Computed values

Crystal; Space group; System; Method; Result
ScVP; #129; (001) facet, outermost layer Sc, subsurface P; r2SCAN; outward relaxation of surface Sc atoms relative to the slab center -0.09 Å
Nb₅Mn₃; #123; (110) facet, outermost layer Nb₅Mn₃, subsurface Nb₅Mn₃; r2SCAN; "outward relaxation of surface Nb atoms relative to the slab center -0.01 Å; outward relaxation of surface Mn atoms relative to the slab center -0.23 Å"
CaAlO(BO₃); #37; (130) facet, outermost layer O, subsurface Ca (out of CaB), B (out of CaB), O and 3 O; r2SCAN; outward relaxation of surface O atoms relative to the slab center 0.05 Å
Co₅Al₃; #65; (110) facet, outermost layer a half layer of CoAl, subsurface CoAl and 2 Co; r2SCAN; "outward relaxation of surface Al atoms relative to the slab center -0.07 Å; outward relaxation of surface Co atoms relative to the slab center -0.20 Å"